Simulation summary

crystal	space group	theory	DOS within ~0.4 eV of EF [states/eV per atom]
YRhPdIn	F-43m	r2SCAN+SOC	0.597